When MgCd2Zn2O5 (P1, triclinic) (biaxial ε∥ = -2%, (001) plane) is calculated with vdW-DF, the calculated band gap is 0.72 eV.
We ran DFT-PBEsol on PbCd2SSe2 (Imm2, orthorhombic) and found that its frequency of the lowest Γ-point optical mode (negative values denote imaginary frequencies) is 20.62 cm-1.
We ran DFT-r2SCAN on ZrTi2Mn9 (C2/m) and found that its resistivity–mean free path product along the worst axis is 60.2 ×10⁻¹⁶ Ω m².
We ran DFT-r2SCAN on VWTc2 (Fm-3m, cubic) and found that its crystal density is 12.40 g/cc, its signed distance to the hull of all other phases (positive above) is 0 meV atom⁻¹, its E_coh is 6.52 eV atom⁻¹ and its DOS at EF is 0.83 per eV per atom.